Simulation summary

ytterbium nickel boride Yb3Ni7B2 (P6_3/mmc, #194) / r2SCAN meta-GGA / unit cell volume (Z = 2): 308.4 Å³ / volume per atom: 12.85 Å³
ordered In2S1.5Se1.5 (R32, #155) / PET-MAD-S 1.6 (machine-learned potential) / cell volume V (hexagonal axes): 719.2 Å³ / number of atoms in the cell: 30
LaCuTe (Pnma) / r2SCAN meta-GGA / cell volume V: 332.5 Å³ / number of atoms in the cell: 12
barium germanide Ba2Ge (Pnma, #62) / r2SCAN meta-GGA / unit-cell volume: 468.5 Å³ / number of formula units Z: 4